rev-vdW-DF2 predicts that orthorhombic In$_2$Al$_3$Sb$_5$ (Imm2) (remark: doubtful: it includes the strain energy of another functional's geometry) has a heat of formation of -0.12 eV/atom.
PET-OMat-S (machine-learned potential) predicts that monoclinic Zn$_2$Pb$_2$As$_3$P (C2) has a heat of formation of -0.03 eV/atom.
r2SCAN predicts that orthorhombic Zr$_3$MoN$_6$ (Cmc2$_1$) has a heat of formation of -1.38 eV/atom.
r2SCAN gives Tm2BiO2 (I4/mmm) a heat of formation of -3.01 eV/atom.
SOGGA predicts that rhombohedral Sc$_2$InS (R$\bar{3}$m) has a heat of formation of -1.24 eV/atom.
HSE06 gives tetragonal HfPt$_2$In (P4/mmm) a heat of formation of -0.95 eV/atom.
r2SCAN gives hexagonal ZrNiIr (P6$_3$/mmc) a heat of formation of -0.71 eV/atom.
r2SCAN gives orthorhombic Y$_3$ReO$_7$ (C222$_1$) a heat of formation of -3.21 eV/atom.
r2SCAN+rVV10 predicts that B1 SrS has a heat of formation of -2.49 eV/atom. Measurements on it find a formation enthalpy of -453 kJ/mol.
r2SCAN+rVV10 predicts that tetragonal FrLiCdPo$_2$ (I$\bar{4}$m2) has a heat of formation of -0.87 eV/atom.
r2SCAN+rVV10 gives Tl2GeSe3 (P-1) a heat of formation of -0.43 eV/atom.
r2SCAN gives monoclinic Rb$_2$K$_2$AgAuP$_2$ (Pm) (periodic 2/2 multilayer) a heat of formation of -0.50 eV/atom.